First-principles data

cubic Sc2O3 (Ia-3), C on O's site; DFT-HSE06; E(+4/+3) - E_VBM: 2.67 eV; E_CBM - E(+4/+3): 3.05 eV; E(+3/+2) - E_VBM: 2.76 eV; E_CBM - E(+3/+2): 2.96 eV; E(+2/+1) - E_VBM: 2.99 eV; E_CBM - E(+2/+1): 2.73 eV
Ga5O12Sc3 (Ia-3d, no. 230), Mn-for-Sc substitution; r2SCAN with HSE06 band edges (remark: further charges may be stable); E(+2/+1) - E_VBM: 0.34 eV; E_CBM - E(+2/+1): 5.11 eV; E(+1/0) - E_VBM: 1.56 eV; E_CBM - E(+1/0): 3.89 eV; E(0/-1) - E_VBM: 2.29 eV; E_CBM - E(0/-1): 3.15 eV
ordered Hf0.5Zr0.5O2 (Cmmm, no. 65), Hf vacancy; DFT-HSE06; E(+2/+1) - E_VBM: 0.03 eV; E_CBM - E(+2/+1): 5.28 eV; E(+1/0) - E_VBM: 1.14 eV; E_CBM - E(+1/0): 4.16 eV; E(0/-1) - E_VBM: 1.15 eV; E_CBM - E(0/-1): 4.16 eV
Mg2GeS4 (Pnma), S vacancy, site 8d at 0.17 0.52 0.25; DD-RSH-CAM (remark: further charges may be stable); E(+2/+1) - E_VBM: 1.57 eV; E_CBM - E(+2/+1): 2.69 eV; E(+1/0) - E_VBM: 1.70 eV; E_CBM - E(+1/0): 2.56 eV
iridium disulphide (Pnma, no. 62), P-for-S substitution, 4c site (0.26, 0.25, 0.68); DD-RSH-CAM; E(0/-1) - E_VBM: 0.05 eV; E_CBM - E(0/-1): 0.92 eV
forsterite (dimagnesium silicate), interstitial Mg; DFT-HSE06 (remark: further charges may be stable); E(+2/+1) - E_VBM: 5.73 eV; E_CBM - E(+2/+1): 0.96 eV; E(+1/0) - E_VBM: 6.37 eV; E_CBM - E(+1/0): 0.32 eV
BaGeSiS4 (P21/m), P on Si's site; r2SCAN+rVV10 with HSE06 band edges; E(+1/-1) - E_VBM: 1.82 eV; E_CBM - E(+1/-1): 1.58 eV
SrAu2S2 (I41/amd), Sr on Au's site; r2SCAN+rVV10 with HSE06 band edges; E(+1/0) - E_VBM: 1.77 eV; E_CBM - E(+1/0): 0.66 eV; E(0/-1) - E_VBM: 2.24 eV; E_CBM - E(0/-1): 0.19 eV
As4Be2SiSn (I-4, no. 82), O-for-As substitution; r2SCAN with HSE06 band edges; E(+1/0) - E_VBM: 0.28 eV; E_CBM - E(+1/0): 1.04 eV; E(0/-1) - E_VBM: 0.62 eV; E_CBM - E(0/-1): 0.69 eV
h-BN (P63/mmc), Al on B's site next to C on B's site; PBE0 (remark: some electrons of Al_B–C_B(-2) may be the host's own; the host may rearrange around Al_B–C_B(-2)); E(-1/-2) - E_VBM: 5.85 eV
Zn2TeSe (I-42d), Dy on Zn's site; r2SCAN+rVV10 with HSE06 band edges (remark: further charges may be stable; 4f levels left out); E(+1/-1) - E_VBM: 2.17 eV; E_CBM - E(+1/-1): 0.11 eV
pentabismuth heptaoxide nitrate (P21/c, no. 14), Bi vacancy, 4e (0.3, 0.56, 0.41); r2SCAN with HSE06 band edges; E(+2/+1) - E_VBM: 0.96 eV; E_CBM - E(+2/+1): 2.95 eV; E(+1/0) - E_VBM: 1.12 eV; E_CBM - E(+1/0): 2.80 eV; E(0/-1) - E_VBM: 1.67 eV; E_CBM - E(0/-1): 2.25 eV
LaMgNaO6Te (P21/m, no. 11), O vacancy, 2e (0.81, 0.25, 0.99); r2SCAN with HSE06 band edges (remark: further charges may be stable; By its imaginary polar vibration the perfect crystal would distort at 0 K, and these numbers are for the undistorted form); E(+2/0) - E_VBM: 2.73 eV; E_CBM - E(+2/0): 1.99 eV
KCu4AsS4 (P21), Co on As's site; DFT-HSE06; E(0/-1) - E_VBM: 0.54 eV; E_CBM - E(0/-1): 1.71 eV; E(-1/-2) - E_VBM: 2.22 eV; E_CBM - E(-1/-2): 0.03 eV
amorphous Al2O3, interstitial C, mean over sites; DFT-HSE06 (remark: this method failed its lab check; a learned potential made the glass); E(0/-1) - E_VBM: 3.94 eV; E_CBM - E(0/-1): 1.52 eV; E(-1/-2) - E_VBM: 4.27 eV; E_CBM - E(-1/-2): 1.20 eV; E(-2/-3) - E_VBM: 4.54 eV; E_CBM - E(-2/-3): 0.92 eV
ordered In0.5Al0.5P (I-42d, no. 122), P vacancy; DD-RSH-CAM (remark: further charges may be stable); E(+3/+1) - E_VBM: 0.30 eV; E_CBM - E(+3/+1): 2.17 eV; E(+1/-1) - E_VBM: 1.64 eV; E_CBM - E(+1/-1): 0.83 eV
CdCON2H4Cl2 (P-1, no. 2), O-on-N antisite defect, crystallographic site 2i, (x, y, z) = (0.23, 0.84, 0.42); r2SCAN+rVV10 with HSE06 band edges; E(+1/0) - E_VBM: 3.77 eV; E_CBM - E(+1/0): 1.48 eV
Y6SeO12 (R-3), Cl on O's site, site 18f at 0.04 0.18 0.89; r2SCAN with HSE06 band edges; E(+1/-1) - E_VBM: 2.19 eV; E_CBM - E(+1/-1): 1.73 eV
C11H13ClN2O2 (P21, no. 4), H vacancy, site 2a: 0.18 0.02 0.57; DFT-HSE06 (remark: further charges may be stable); E(0/-1) - E_VBM: 1.67 eV; E_CBM - E(0/-1): 2.50 eV
BCuSSe (Cc, no. 9), S vacancy; DFT-HSE06; E(+2/0) - E_VBM: 0.40 eV; E_CBM - E(+2/0): 1.98 eV; E(0/-1) - E_VBM: 1.07 eV; E_CBM - E(0/-1): 1.30 eV; E(-1/-2) - E_VBM: 1.80 eV; E_CBM - E(-1/-2): 0.57 eV
Mg2GeO4 (Fd-3m), interstitial Ge; r2SCAN with HSE06 band edges (remark: further charges may be stable); E(+4/+2) - E_VBM: 1.95 eV; E_CBM - E(+4/+2): 3.28 eV; E(+2/+1) - E_VBM: 3.66 eV; E_CBM - E(+2/+1): 1.56 eV; E(+1/0) - E_VBM: 3.71 eV; E_CBM - E(+1/0): 1.51 eV
rhombohedral dysprosium oxide fluoride, interstitial H atom; r2SCAN with HSE06 band edges (remark: 4f levels left out); E(+1/-1) - E_VBM: 3.81 eV; E_CBM - E(+1/-1): 2.85 eV
AlAsSZn (R3m, no. 160), F-for-S substitution; DFT-HSE06; E(+1/-1) - E_VBM: 1.75 eV; E_CBM - E(+1/-1): 0.52 eV
zinc-blende ZnSe (F-43m), Cl on Se's site next to In on Zn's site; DFT-HSE06; E(+2/0) - E_VBM: 1.62 eV; E_CBM - E(+2/0): 0.80 eV